Calculated properties

We ran r²SCAN + spin-orbit coupling on free holes in LaMoN3 [R3c, no. 161] (remark: The undoped crystal's own electrons and holes change the coefficient by 10 μV/K or more up to 10¹⁸ per cm³ at 900 K, and the second set's often at heavier doping and lower temperature too. Those values hang on the gap, and on giving electrons and holes the same relaxation time. r2SCAN usually makes a gap too narrow. HSE06 gives these bands a gap of 1.91 eV) and found that its Seebeck coefficient at 600 K and a carrier concentration of 1e+18 cm⁻³ is 727 μV K⁻¹, its Seebeck coefficient at 600 K and a carrier concentration of 1e+19 cm⁻³ is 529 μV K⁻¹, its Seebeck coefficient at 600 K and a carrier concentration of 1e+20 cm⁻³ is 333 μV K⁻¹ and its Seebeck coefficient at 600 K and a carrier concentration of 1e+21 cm⁻³ is 158 μV K⁻¹. When Ba2VN3 [Cmce] is calculated with r²SCAN, the bulk modulus B_0 is 80 GPa. When Na3P4 [R-3c, no. 167] is calculated with r²SCAN, the zz component of the Na electric-field-gradient tensor in its principal axis system is 0.75 ×10²¹ V/m², the EFG asymmetry (Na) is 0.51, the unsigned quadrupole coupling constant (QCC) of Na is 1.88 MHz and the position of the highest-frequency peak in the sodium NQR spectrum is 0.980 MHz. We ran r²SCAN on Au3GaBi2 [Imm2, no. 44] and found that its average QTAIM atomic volume of Au is 22.9 Å³, its average QTAIM atomic volume of Ga is 14.5 Å³ and its average QTAIM atomic volume of Bi is 25.4 Å³.